* Li5OsO5 (space group C2/m, no. 12), 189Os Mössbauer spectrum: r²SCAN isomer shift against a source of ¹⁸⁹Ir (Os) -0.04 mm/s